Calculated properties

formula, space group, theory, result
YNiAl4, "Cmcm, orthorhombic", r²SCAN, unit cell volume 409.0 Å³; number of atoms in the cell 24; volume per atom 17.04 Å³
ZrRuN, "P4/nmm, tetragonal", SCAN, unit cell volume 76.60 Å³; number of atoms in the cell 6
hexagonal GeSb2Te4, "R-3m, rhombohedral", optB86b-vdW, unit cell volume (hexagonal axes) 650.6 Å³; number of formula units Z 3
Pt3As2Se2, "I213, cubic", GGA-PBE, unit cell volume (Z = 4) 551.3 Å³; volume per atom 19.69 Å³
Co3Ga, "Fm-3m, cubic", r²SCAN, unit cell volume (16 atoms) 182.6 Å³
Cs2WI6, "I4/mmm, tetragonal", r2SCAN+rVV10, unit cell volume (18 atoms) 745.9 Å³
La2ZnBi4, "P-4m2, tetragonal", r²SCAN, unit cell volume 216.9 Å³; number of atoms in the cell 7; volume per atom 30.98 Å³
K4MgCl6, "R-3c, rhombohedral", r2SCAN+rVV10, "unit cell volume (hexagonal axes, Z = 6) 1787 Å³"
CsLiS, "P213, cubic", r2SCANh, unit cell volume 323.9 Å³; number of atoms in the cell 12; volume per atom 26.99 Å³
Mg2HfTiIr2Zn2, "P-4m2, tetragonal", HSE, unit cell volume 126.8 Å³; number of formula units Z 1
YbAl2, "Fd-3m, cubic", HSEsol, unit cell volume (24 atoms) 493.2 Å³; volume per atom 20.55 Å³
PrSmBr5, "P21/m, monoclinic", r2SCAN+rVV10, unit cell volume 424.9 Å³; number of formula units Z 2